Simulation summary

With r²SCAN+rVV10 shifted to the HSE06 gap, we obtain for Li<sub>5</sub>CeTe<sub>4</sub> (Immm, orthorhombic) a refractive index at long wavelengths of 2.27, an electronic permittivity of 5.17, a refractive index at 589 nm of 2.41, a birefringence at long wavelengths of 0.108, a birefringence at 589 nm of 0.155 and an onset of direct absorption at 1 per μm of 2.86 eV.
With r²SCAN+U shifted to the HSE06 gap, we obtain for Sr<sub>2</sub>FeRuO<sub>6</sub> (Fm-3m, cubic) a refractive index at long wavelengths of 2.47, an electronic permittivity of 6.09, a refractive index at 589 nm of 2.71, an onset of direct absorption at 1 per μm of 2.82 eV, a calculated onset above band gap of 0.52 eV and an onset of direct absorption at 10 per μm of 2.95 eV.